formula	space group	method	result
NaLiSn2Br6	R3	DFT (r2SCAN)	unit-cell volume (hexagonal axes) 973.6 Å³; number of atoms in the cell 30
B2NP	No. 115	GFN1-xTB (tight binding)	unit-cell volume 35.47 Å³; number of formula units Z 1